r2SCAN+U predicts that FeSbO4 in I41md (temperature: 300) has a four-phonon contribution to the total scattering rate of heat-carrying phonons at 300 K (BTE, r2SCAN+U) of 2.9 % and a phonon mean free path at 50% cumulative lattice thermal conductivity at 300 K (BTE, r2SCAN+U) of 74.9 nm.
r2SCAN+U+rVV10 gives orthorhombic Ga2VO4 in Imma, no. 74 a four-phonon contribution to the total scattering rate of heat-carrying phonons at 300 K (BTE, r2SCAN+U) of 3.0 % and a phonon mean free path at 50% cumulative lattice thermal conductivity at 300 K (BTE, r2SCAN+U) of 119.6 nm.
r2SCAN+U gives monoclinic La2FeAlO6 in P21/c, no. 14 (temperature: 300) a four-phonon contribution to the total scattering rate of heat-carrying phonons at 300 K (BTE, r2SCAN+U) of 8.7 % and a phonon mean free path at 50% cumulative lattice thermal conductivity at 300 K (BTE, r2SCAN+U) of 18.4 nm.